DFT-PBEsol gives Al3PAs2 in I-4m2 a hole eff. mass (directional harmonic avg.) of 0.268 m0, a Voigt–Reuss–Hill shear modulus of 41.46 GPa, a VRH-averaged elastic modulus E of 105.4 GPa, a C11 of 140.9 GPa and a C12 of 32.33 GPa.
r²SCAN+D3(BJ) gives Te3SeO8 in Pm a hole eff. mass (directional harmonic avg.) of 1.498 m0 and a highest Γ-point phonon frequency of the simulation cell of 860.4 1/cm.
SCAN gives Hf3SnO8 in P-4m2 (remark: doubtful) a hole eff. mass (directional harmonic avg.) of 1.835 m0.
DFT-r2SCAN gives AuRbF6 in R-3m (remark: doubtful: two programs disagree under PBEsol) a hole eff. mass (directional harmonic avg.) of 3.963 m0.